DFT results

| Crystal | Symmetry | Method | Hull distance [meV per atom] | Cohesive energy of the solid [eV/atom] | Density of states at the Fermi level [per eV per atom] | Unrenormalized Sommerfeld coefficient γ_0 [mJ/(mol K²)] | Mass density [g cm⁻³] | E_form (SOC) [eV/atom] |
|---|---|---|---|---|---|---|---|---|
| HfCo7 | P4/mmm | r2SCAN meta-GGA | 126 | 4.93 | 0.58 | 10.88 | 10.33 | -0.005 |
| LaSbO | I4/mmm | r2SCAN meta-GGA | 17 | 5.56 | 0.20 | 1.44 | 6.34 | -2.461 |